Calculated properties

Task: estimate the r2SCAN+rVV10 result for YTl2LiCl6 (R-3).
Answer: frequency of the highest optical mode at q = 0 neglecting LO–TO splitting 295 cm⁻¹